Simulation summary

compound & space group & theory & remark & result \\
\hline
CrVO3(AsO4) & P1 & r2SCAN & - & net moment per formula unit 0.00 μB \\
Mo2IrCo2Pt3 & No. 25 & vdW-DF-C09 & another spin order may be lower & total magnetic moment per formula unit 3.48 μB \\